Compound  Space group  Theory  Result
monoclinic Ti2Ta4N3  Cm, no. 8  GGA-PBEsol  unit cell volume 228.3 Å³; number of atoms in the cell 18
Nb15PtC8  Cm  r²SCAN  unit cell volume (48 atoms) 671.0 Å³; volume per atom 13.98 Å³
trigonal Ta3VZr4C4N4  P3m1, no. 156  SevenNet-l3i5 (machine-learned potential)  unit cell volume 192.5 Å³; number of atoms in the cell 16
orthorhombic Cd3Zn2Se4Te  Imm2, no. 44  r²SCAN  unit cell volume 545.7 Å³; number of atoms in the cell 20
cubic Ti3Pt  Pm-3n, no. 223  r2SCAN-L  unit cell volume (8 atoms) 127.7 Å³
zinc-blende MgSe  F-43m  r²SCAN  unit cell volume (Z = 4) 210.3 Å³
trigonal Bi3InGa2N6  P3m1, no. 156  r²SCAN  unit cell volume 197.6 Å³; number of formula units Z 1
tetragonal BaNiRhAs2  I-4m2, no. 119  r²SCAN  unit cell volume (Z = 2) 209.8 Å³
monoclinic ScTaS4  P2/m, no. 10  r2SCAN+rVV10  unit cell volume 127.1 Å³; number of formula units Z 1
face-centered cubic Mo  -  spline MEAM (force field)  unit cell volume (4 atoms) 60.76 Å³; volume per atom 15.19 Å³
orthorhombic MoPt2Si3  Pmc21, no. 26  r²SCAN  unit cell volume (Z = 2) 176.8 Å³; volume per atom 14.74 Å³
rhombohedral AgAlSSe  R3m, no. 160  PET-OMAD-S+D3(BJ) (machine-learned potential)  unit cell volume (hexagonal axes, Z = 3) 265.8 Å³
hexagonal Sc2Si  P-62m, no. 189  PET-MAD-S 1.6 (machine-learned potential)  unit cell volume 180.4 Å³; number of atoms in the cell 9; volume per atom 20.05 Å³
rhombohedral Sb2S3  R-3m, no. 166  r2SCAN+rVV10  unit cell volume (hexagonal axes, Z = 3) 364.7 Å³
tetragonal Cs2ReO2Cl4  I4/mmm, no. 139  r2SCAN+rVV10  unit cell volume (18 atoms) 486.2 Å³; volume per atom 27.01 Å³
C40 CrSi2  -  PET-OMat (a learned potential that was trained on PBE), at its own relaxed structure and not DFT's  unit cell volume 106.8 Å³; number of atoms in the cell 9
orthorhombic CaSn2F6  Ibam, no. 72  GGA-PBE  unit cell volume (36 atoms) 672.8 Å³
tetragonal Ti2MnIr2PdAl2  P-4m2, no. 115  r²SCAN  unit cell volume 111.2 Å³; number of formula units Z 1
La3GeC  Pmc21  r²SCAN  unit cell volume (10 atoms) 269.6 Å³
CaGeTe2  C2/m  rev-vdW-DF2  unit cell volume 243.5 Å³; number of atoms in the cell 8
Hf4Co2In5  P2/m  r²SCAN  unit cell volume 218.2 Å³; number of atoms in the cell 11
monoclinic AlTaO4  C2/m, no. 12  GGA-PBEsol  unit cell volume (Z = 4) 282.6 Å³
orthorhombic SrF2  Pnma, no. 62  LDA  unit cell volume (12 atoms) 164.8 Å³
tetragonal ThIrSi3  I4mm, no. 107  PET-OMat-S (machine-learned potential)  unit cell volume (Z = 2) 177.9 Å³
berndtite (SnS2)  P-3m1, no. 164  PET-MAD-S 1.6+D3(BJ) (machine-learned potential)  unit cell volume (Z = 1) 68.67 Å³
orthorhombic Eu2HF3  Pmn21, no. 31  r²SCAN  unit cell volume 176.5 Å³; number of atoms in the cell 12
tetragonal Hf4MoN4  I4/m, no. 87  r²SCAN  unit cell volume 221.9 Å³; number of formula units Z 2
tetragonal Li2InGaTe4  I-42m, no. 121  GGA-PBEsol  unit cell volume 487.5 Å³; number of formula units Z 2
Lu2ZrN2  R-3m  optB88-vdW  unit cell volume (hexagonal axes, Z = 3) 236.4 Å³; volume per atom 15.76 Å³
orthorhombic WMoTe4  Pmma, no. 51  vdW-DF-cx  unit cell volume (12 atoms) 296.8 Å³
tetragonal Hf2Ti2Nb2Mo3  I4/mmm, no. 139  GGA-PBE  unit cell volume (Z = 2) 322.0 Å³
orthorhombic Ca12Bi2PSb3O3  Fmm2, no. 42  SevenNet-0+D3(BJ) (machine-learned potential)  unit cell volume 2065 Å³; number of formula units Z 4; volume per atom 24.58 Å³